Computed values

Crystal, Symmetry, Functional, Result
orthorhombic CaIrIn3 intermetallic, Pnma, r²SCAN, states at Fermi level with spin-orbit coupling 0.50 per eV per atom
monoclinic scandium tungsten silicide Sc2W3Si4, P21/c, r²SCAN, states at Fermi level with spin-orbit coupling 0.29 per eV per atom; cohesive energy with spin-orbit coupling 6.06 eV/atom
Mn2Au8Zn, C2/m, r²SCAN, states at Fermi level with spin-orbit coupling 0.27 per eV per atom
PtBe, Pm-3m, r²SCAN, states at Fermi level with spin-orbit coupling 0.37 per eV per atom; cohesive energy with spin-orbit coupling 5.22 eV/atom
Ni5Pd2Pt5, C2/m, r²SCAN, states at Fermi level with spin-orbit coupling 1.11 per eV per atom
InSn2, C2/m, r²SCAN, states at Fermi level with spin-orbit coupling 0.50 per eV per atom
monoclinic La6PtAs2S3, C2/m, r²SCAN+rVV10, states at Fermi level with spin-orbit coupling 0.61 per eV per atom
L12 TiPt3, Pm-3m, r²SCAN, states at Fermi level with spin-orbit coupling 0.24 per eV per atom; cohesive energy with spin-orbit coupling 5.92 eV/atom